First-principles data

crystal  symmetry  functional  E$_{ads}$(N) from BEEF-vdW [eV]
orthorhombic LaZn$_{2}$(011) surface  Imma, orthorhombic  BEEF-vdW, on RPBE's structures  -1.22